Calculations on PCl5 in P21/c with r2SCAN+D3(BJ) yield a unit-cell volume of 1338 Å³ and a number of formula units Z of 8.

With r²SCAN, we obtain for Mg2Rh3Bi in P-3m1 a unit-cell volume (6 atoms) of 96.00 Å³.

With TM, we obtain for ZrCaO3 in R-3c a unit-cell volume (hexagonal axes, 30 atoms) of 397.0 Å³.

With PET-OMat-S (machine-learned potential), we obtain for HgSb2 in I4122 a unit-cell volume of 407.1 Å³, a number of formula units Z of 4 and a volume per atom of 33.93 Å³.

With PBEsol, we obtain for In2GaAl3Sb2As4 in Cm a unit-cell volume (24 atoms) of 636.4 Å³ and a volume per atom of 26.52 Å³.

With r²SCAN, we obtain for Ag3CuGe2S4Te2 in P1 a unit-cell volume of 288.1 Å³ and a number of atoms in the cell of 12.

Calculations on AlGaRb6O6 in Cm with MACE-MPA-0 (machine-learned potential) yield a unit-cell volume of 579.9 Å³ and a number of atoms in the cell of 28.

With PBEsol, we obtain for Ni3K2Se4 in Fddd a unit-cell volume of 1615 Å³, a number of atoms in the cell of 72 and a volume per atom of 22.43 Å³.

With r²SCAN, we obtain for ZrMgF6 in R-3 a unit-cell volume (hexagonal axes, Z = 3) of 366.0 Å³.

Calculations on MgZnIn4S8 in F-43m with PBE yield a unit-cell volume of 1263 Å³ and a number of formula units Z of 4.

Calculations on MgGeAsP in I212121 with LDA yield a unit-cell volume (Z = 4) of 362.9 Å³.

With PBEsol, we obtain for W2Nb in P-3m1 a unit-cell volume (Z = 1) of 48.55 Å³.

Calculations on AgCu4Y in F-43m with r2SCAN+D3(BJ) yield a unit-cell volume of 347.8 Å³ and a number of atoms in the cell of 24.

Calculations on K2Ag2GeSe4 in Fddd with HSE06 yield a unit-cell volume (72 atoms) of 2074 Å³ and a volume per atom of 28.81 Å³.

Calculations on Ga4Ba2Te5Se3 in Pm with PBEsol yield a unit-cell volume of 445.1 Å³ and a number of formula units Z of 1.

With r2SCAN+rVV10, we obtain for bcc SF6 a unit-cell volume (14 atoms) of 185.8 Å³.

With MACE-MPA-0 (machine-learned potential), we obtain for Al2RbKGe2O8 in P3 a unit-cell volume of 229.9 Å³ and a number of atoms in the cell of 14.

Calculations on Al3Ga2AgLi3 in P-62m with BEEF-vdW yield a unit-cell volume of 147.8 Å³ and a number of formula units Z of 1.

With SevenNet-l3i5 (machine-learned potential), we obtain for BiInO2 in R-3m a unit-cell volume (hexagonal axes, Z = 3) of 208.1 Å³.

With r²SCAN, we obtain for BeLiB in P21/m a unit-cell volume (6 atoms) of 63.54 Å³.

Calculations on SbSeCl in R-3m with HSE06+D3 yield a unit-cell volume (hexagonal axes, 18 atoms) of 517.7 Å³.

Calculations on Mg3CdIn5Ga3S16 in P1 with r²SCAN yield a unit-cell volume (28 atoms) of 594.2 Å³.

Calculations on La2FeTiS6 in Fm-3m with MACE-MPA-0 (machine-learned potential) yield a unit-cell volume (Z = 4) of 818.0 Å³.

Calculations on TlTb5Te4 in I4/m with r²SCAN yield a unit-cell volume of 593.2 Å³, a number of formula units Z of 2 and a volume per atom of 29.66 Å³.